Calculated properties

[r²SCAN] CsNa2O4Sb (space group I-42m): volumetric mass density = 4.168 g/cm^3, mean distance to the closest neighbouring atom = 2.146 angstrom, cell parameter a = 6.032 angstrom, unit-cell edge length c = 7.987 angstrom, average of the 8 shortest interatomic distances from the Cs site = 3.109 angstrom
[r²SCAN] Ga2MgTe4 (space group C2): average volume per atom = 32.6 Å3/atom
[r²SCAN] BaIrSn (space group C2/m): resistivity–mean free path product along the worst axis = 115 ×10⁻¹⁶ Ω m²
[rVV10] GaInSe6Zn3 (space group R3m): lowest zone-center optical phonon frequency (negative if imaginary) = 22.32 1/cm
[r²SCAN] NaCl-type potassium bromide: bulk modulus B = 16 GPa; vs observed: bulk modulus 14.8 GPa
[rVV10] HfWS2Te2 (space group P3m1): average volume per atom = 24.8 Å3/atom
[r²SCAN] MnNiSi2 (space group P21): largest local moment = 1.69 μ_B, μ_0M_s = 0.00 T, magnitude of the spin polarisation P at the Fermi energy = 0.00 %, ferromagnetic stabilization energy relative to the lowest competing magnetic order = -29 meV per magnetic atom
[HSE03] CuHfInPd (space group F-43m), biaxially strained by +4.5% in the (110) plane, cell otherwise fixed: lowest zone-center optical phonon frequency (negative if imaginary) = 70.63 1/cm
[r²SCAN] Cs2CdCr4O14·2H2O (space group P-1): hull distance = 0.0 meV atom⁻¹, E_coh = 4.34 eV per atom, volumetric mass density = 3.32 g/cm^3
[vdW-DF3-opt2] Cs2HgS8Sn3 (space group P212121): ΔEf = -0.65 eV per atom
[HSE06 with spin–orbit coupling] AgTe2Y (space group P-421m): intrinsic σ/τ at 900 K = 0.0013 ×10¹⁸ per Ω m s
[r2SCAN+rVV10] C14H13CuN5O2 (space group P-1): Cu 3d electron count per atom (filled states) = 9.3, VBM-referenced center of mass of the occupied Cu 3d partial DOS = -2.78 eV, C 2p electron count per atom (filled states) = 2.7, VBM-referenced center of mass of the occupied C 2p partial DOS = -5.76 eV, O 2p electron count per atom (filled states) = 4.5, VBM-referenced center of mass of the occupied O 2p partial DOS = -4.70 eV
[HSE] AlInS2 (space group R-3m): average volume per atom = 20.4 Å3/atom
[r²SCAN] B6Mn5 (space group Cmmm): bulk modulus B = 242 GPa
[r2SCAN with spin–orbit coupling] SnH5C2PO3 (space group Cc): SOC-induced valence-band spin splitting = 2 meV, spin-orbit-induced spin splitting in the conduction band = 10 meV
[HSE] AlZn2Zr (space group P4/mmm): lowest zone-center optical phonon frequency (negative if imaginary) = 124.3 1/cm